Simulation summary

[r²SCAN] Bi₄CaTi₃ (Fmmm): unscreened free-electron (Drude) plasma energy = 2.40 eV, smallest principal value of unscreened ħω_p = 0.57 eV, lowest-energy plasmon = 15.87 eV, solar absorptance at zero transmittance = 47 %, fraction of daylight transmitted by a 10-nm-thick film = 26 %, width of the energy range where the principal components of Re ε differ in sign = 0.03 eV